DFT results

Zr2InN (R3m) was studied in DFT (PBEsol), where its lowest optical phonon at the zone centre (negative if imaginary) equals 84.99 cm⁻¹.

the cubic GaAs(110)/cubic AgCl(100) interface was studied in r²SCAN+rVV10, where its work of separation equals 0.791 J/m², its shortest distance across equals 2.37 Å and its interface dipole equals 0.535 eV.

Y<sub>2</sub>Pd<sub>3</sub>Ag<sub>2</sub> (C2/m, #12) was studied in DFT (r2SCAN), where its mean Bader basin volume (Y) equals 15.3 Å³, its mean Bader basin volume (Pd) equals 21.3 Å³ and its mean Bader basin volume (Ag) equals 21.6 Å³.

Within DFT (r2SCAN), MnPd<sub>8</sub>Te<sub>2</sub> (C2/m, #12) is found to have a bulk modulus of 110 GPa.

Within r²SCAN+U, Ag<sub>2</sub>ZnNiF<sub>6</sub> (P-1, #2) is found to have an electron effective mass of 0.46 m_e.

Within r²SCAN+rVV10, Y<sub>4</sub>BiTeSe<sub>2</sub> (P2/m, #10) is found to have a shear modulus of 41.3 GPa, a Young's modulus of 104 GPa, a Poisson ratio of 0.26, a density of 6.61 g/cm³, a hydrostatic bulk modulus of 73.7 GPa and a universal anisotropy index of 1.8.

the trigonal MgCl<sub>2</sub>(0001)/TiO<sub>2</sub>(100) [P4<sub>2</sub>/mnm] interface was studied in r²SCAN+rVV10, where its work of separation equals 0.169 J/m², its shortest distance across equals 2.99 Å and its interface dipole equals -0.0763 eV.

Ca<sub>7</sub>Ag<sub>2</sub>Au<sub>2</sub> (Imm2, #44) was studied in DFT (r2SCAN), where its states at the Fermi level equals 0.67 per eV per atom.

Within hybrid DFT (HSE06), Ti<sub>3</sub>WZn<sub>2</sub> (P4/mmm, #123) is found to have a density of states within about 0.4 eV of the Fermi level of 0.610 states/eV per atom.

Within r²SCAN+U, CuMgCoO<sub>4</sub> (Imma, #74) is found to have a distance to the next valence band of its spin of 0.22 eV.

Within DFT (r2SCAN), MgGa2S4 (C2/c) is found to have a bulk over shear modulus of 1.61, a longitudinal sound speed of 5.07 km/s, a transverse sound speed of 2.95 km/s, a mean sound speed of 3.28 km/s, a Debye temperature of 353 K and a minimum lattice thermal conductivity of 0.80 W/(m K).

Sc<sub>2</sub>Se<sub>3</sub> (P2<sub>1</sub>/m, #11) was studied in r²SCAN+rVV10, where its hole mass (at 17° from a) equals 0.38 m_e, its hole mass (at 17° from the normal to the ab plane) equals 1.3 m_e and its hole mass (along b) equals 1.5 m_e.